Calculations on C13H12ClNO3S (space group P-1) with r2SCAN+rVV10 shifted to the HSE06 gap yield an index of refraction at 60° to the a-axis for a wavelength of 589 nm of 1.70, an index of refraction at 34° to the a-axis for a wavelength of 589 nm of 1.77 and an index of refraction at 589 nm for light polarized 32° from the c-axis of 1.95.
With r2SCAN+rVV10, we obtain for trigonal S1 Se1 Ta1 (space group P3m1) an electric field gradient V_zz at S of -0.61 ×10²¹ V/m², an EFG asymmetry (S) of 0.00, an absolute value of eQV_zz/h at the sulfur nucleus of 1.03 MHz and a maximum sulfur nuclear quadrupole resonance (NQR) frequency of 0.513 MHz.
With r2SCAN+rVV10, we obtain for 75Al2O3·25Sc2O3 glass (remark: a learned potential made the glass) a constant-volume specific heat (harmonic approximation, 100 K) of 0.225 J g⁻¹ K⁻¹, a constant-volume specific heat (harmonic approximation, 150 K) of 0.394 J g⁻¹ K⁻¹, a constant-volume specific heat (harmonic approximation, 200 K) of 0.541 J g⁻¹ K⁻¹, a constant-volume specific heat (harmonic approximation, 250 K) of 0.659 J g⁻¹ K⁻¹, a constant-volume specific heat (harmonic approximation, 300 K) of 0.751 J g⁻¹ K⁻¹ and a constant-volume specific heat (harmonic approximation, 400 K) of 0.876 J g⁻¹ K⁻¹.
With v2-sregTM, we obtain for orthorhombic C1 V2 Zr1 (space group Cmcm) (biaxially strained by +1.2% in the (010) plane) a density of states N(E) averaged over approximately E_F ± 0.2 eV of 0.751 states/eV per atom.